Simulation summary

## tetragonal La$_{3}$RhS$_{2}$ [I4/mmm]
r2SCAN+SOC results
cell volume: 313.0 Å³
number of formula units Z: 2
volume per atom: 26.08 Å³

## Cd3NiS4 [Amm2]
PET-OMat-S (machine-learned potential) results
cell volume (Z = 2): 376.8 Å³
volume per atom: 23.55 Å³

## rhombohedral Ga$_{2}$Se$_{2}$Te [R3m]
PBE+D3(BJ) results
cell volume (hexagonal axes): 345.5 Å³
number of atoms in the cell: 15

## tetragonal As$_{2}$OSr$_{4}$ [I4/mmm]
r2SCAN+rVV10 results
cell volume: 379.8 Å³
number of atoms in the cell: 14